DFT (r2SCAN) predicts that Rb₂CdH₄ (space group Pnma) has a V_zz(Cd) of 2.00 ×10²¹ V/m² and an EFG asymmetry (Cd) of 0.31. DFT (r2SCAN) predicts that BaCaPd₄In₂ (space group P6̄m2) has a V_zz(Ba) of -15.2 ×10²¹ V/m², an EFG asymmetry (Ba) of 0.00, a magnitude of the Ba quadrupole coupling constant of 86.8 MHz, a Ba NQR frequency ν_NQR (highest line) of 43.4 MHz, a V_zz(Ca) of -2.40 ×10²¹ V/m² and an EFG asymmetry (Ca) of 0.00. DFT (r2SCAN) predicts that Sr₂Mg₃ (space group Fdd2) has a V_zz(Sr) of 1.99 ×10²¹ V/m², an EFG asymmetry (Sr) of 0.60, a magnitude of the Sr quadrupole coupling constant of 14.7 MHz and a Sr NQR frequency ν_NQR (highest line) of 2.37 MHz. r2SCAN+U+rVV10 gives KNiScCl₆ (space group P312) a V_zz(Cl) of -6.95 ×10²¹ V/m², an EFG asymmetry (Cl) of 0.60, a magnitude of the Cl quadrupole coupling constant of 13.7 MHz and a Cl NQR frequency ν_NQR (highest line) of 7.27 MHz. r2SCAN+rVV10 gives NbSbTe₄ (space group Cmc2₁) a V_zz(Nb) of -1.60 ×10²¹ V/m², an EFG asymmetry (Nb) of 0.25, a magnitude of the Nb quadrupole coupling constant of 12.4 MHz, a Nb NQR frequency ν_NQR (highest line) of 2.06 MHz, a V_zz(Sb) of 11.4 ×10²¹ V/m² and an EFG asymmetry (Sb) of 0.85. r2SCAN+rVV10 predicts that K₂Ag₂ThTe₄ (space group C2/m) has a V_zz(Th) of 11.5 ×10²¹ V/m², an EFG asymmetry (Th) of 0.89, a magnitude of the Th quadrupole coupling constant of 867 MHz and a Th NQR frequency ν_NQR (highest line) of 233 MHz. DFT (r2SCAN) gives NaHg2AcF8 (space group P2/m) a V_zz(Na) of 1.13 ×10²¹ V/m², an EFG asymmetry (Na) of 0.86, a magnitude of the Na quadrupole coupling constant of 2.85 MHz, a Na NQR frequency ν_NQR (highest line) of 1.59 MHz, a V_zz(Ac) of 10.7 ×10²¹ V/m² and an EFG asymmetry (Ac) of 0.75. DFT (r2SCAN) gives CrPaS₄ (space group C2/c) a V_zz(Cr) of -1.59 ×10²¹ V/m², an EFG asymmetry (Cr) of 0.26, a magnitude of the Cr quadrupole coupling constant of 5.78 MHz and a Cr NQR frequency ν_NQR (highest line) of 2.92 MHz.